First-principles data

| compound | space group | case | theory | remark | result |
|---|---|---|---|---|---|
| tetragonal BaSrCa2Au | P4/mmm | - | DFT (r2SCAN) | - | reflectance trough wavelength 480 nm; reflectance at the dip 53 % |
| hexagonal Hf6PtBi2 | P-62m | - | DFT (r2SCAN) | - | small-sphere absorption in water over the 400–700 nm range 14 μm²/μm³; small-sphere absorption in water over the 700–1350 nm range 4.1 μm²/μm³ |
| rhombohedral YSc3GaN5 | R3m | - | PBE0+SOC | - | calculated lowest direct bandgap 2.995 eV |
| cubic VRe | Pm-3m | - | DFT (r2SCAN) | - | average Bader volume of V 9.0 Å3; average Bader volume of Re 18.6 Å3 |
| orthorhombic TlEr2Cu3S5 | Cmcm | - | DFT (r2SCAN) | - | centre of the most intense infrared absorption band 210 cm^-1; intensity of the strongest IR band 867 km/mol; summed IR intensity ΣI_IR 3535 km/mol; highest longitudinal-optic (LO) polar mode frequency 351 cm^-1 |
| tetragonal HfIr3Ga2 | P4/mmm | - | DFT (r2SCAN) | - | ⟨q_Bader⟩(Hf) 1.74 e; ⟨q_Bader⟩(Ir) -1.15 e; ⟨q_Bader⟩(Ga) 0.85 e |
| NaNbSeS | P63mc | at 600 K | DFT (r2SCAN) | - | 50% thermal conductivity accumulation frequency 92 cm^-1; 90% thermal conductivity accumulation frequency 145 cm^-1 |
| rhombohedral RbK2Cu3As2 | R-3m | - | DFT (PBEsol) | doubtful | average ε_∞ 8.070; static refractive index n(0) averaged over directions 2.841 |
| A15 Mo3Sn | - | biaxially strained by -1% in the (001) plane | HISS | - | softest optical mode frequency at q = 0 (negative if unstable) 110.9 cm^-1 |
| amorphous Ga26Ge12Se62 | - | - | r2SCAN+rVV10 | a learned potential made the glass | dielectric constant (electronic part) 6.52; static dielectric constant κ 10.6 |
| orthorhombic TiV2Cr | Immm | - | DFT (r2SCAN) | - | total magnetic moment per atom 0.00 μB/atom |
| orthorhombic Nb12RuAl3 | Pmmm | 99Ru Mössbauer spectrum | DFT (r2SCAN) | - | δ(Ru) relative to metallic Ru 0.17 mm/s; e²qQ for Ru 0.05 mm/s; EFG tensor eigenvalue V_zz for Ru 0.67 ×10²¹ V/m²; η_Q(Ru) 0.95 |
| cubic Cu3AsS4 | P-43m | biaxially strained by +2.4% in the (001) plane | hybrid DFT (HSE06) | without LO-TO splitting | ω_max(Γ) 348 cm^-1 |
| tetragonal La15Y4Sc | P4/mmm | - | DFT (r2SCAN) | - | logarithmic derivative of the magnetic moment with respect to volume 2.21; bulk modulus B 25.6 GPa |
| Lu2Sc6SbAs7 | Imm2 | +2% uniaxial strain along [010] | DFT (r2SCAN) | - | lattice parameter a 7.885 angstrom; lattice constant b 11.38 angstrom; c lattice constant 7.882 angstrom; ρ 5.944 g/cm3; mean nearest-neighbor separation 2.759 angstrom; shortest bond length from Sb to its first coordination sphere 2.817 angstrom |
| YZnSi | I41md | - | hybrid DFT (HSE06) | - | V/N 19.8 Å3/atom |
| tetragonal Ba3Sn2 | P43212 | B_Sn center, at the allowed chemical potentials that minimize its formation energy | r2SCAN with HSE06 band edges | - | formation energy at the VBM for charge state +3 3.43 eV; formation energy at the VBM for charge state +1 3.10 eV; formation energy at the VBM for charge state 0 3.44 eV; formation energy at the VBM for charge state -1 4.02 eV |
| monoclinic CaSn2S3 | P21/m | - | DFT (r2SCAN) | - | ⟨q_Bader⟩(Ca) 1.54 e; ⟨q_Bader⟩(Sn) 1.04 e; ⟨q_Bader⟩(S) -1.21 e |
| a-Al50N50 | - | Fe_Al center, site-averaged | hybrid DFT (HSE06) | this method failed its lab check in oxides; a learned potential made the glass | E_CBM - E(1+/0) 2.98 eV; E(0/1-) - E_VBM 2.07 eV; E_CBM - E(0/1-) 1.44 eV |
| tetragonal AuHg2GaTe4 | I-4 | - | DFT (r2SCAN) | - | C44 23.75 GPa; Poisson's ratio from the Hill-averaged bulk and shear moduli 0.340; longitudinal wave velocity of the polycrystalline aggregate 3.020 km s⁻¹; polycrystalline transverse sound velocity 1.488 km s⁻¹; Debye temperature from elastic constants 155.5 K |
| AcPt2Pb | Pmma | - | DFT (r2SCAN) | - | occupation n_6s per Pb atom 1.6; band center ε_6s − E_F of occupied Pb states -8.82 eV; occupation n_6p per Pb atom 2.5; band center ε_6p − E_F of occupied Pb states -2.78 eV |
| tetragonal HfCuAl5 | P4/mmm | Cu_Hf^{×} center, 28-atom simulation cell | optB88-vdW | - | DOS within ~0.4 eV of E_F 0.379 states/eV per atom |
| monoclinic ordered Mg0.5Hg0.5Se | Cm | v_Se center, Wyckoff site 2a, (x, y, z) = (0.31, 0, 0.44), atomic chemical potentials minimizing the defect formation energy | r2SCAN+rVV10 with HSE06 band edges | further charges may be stable | formation energy at the VBM for charge state +2 -0.16 eV; formation energy at the VBM for charge state 0 1.51 eV |
| orthorhombic AgTaO3 | Cmcm | - | DFT (r2SCAN) | - | c-axis hole mass m_h,c 1.8 m₀; hole effective mass along [010] 2.8 m₀; hole mass along the a-axis 3.2 m₀ |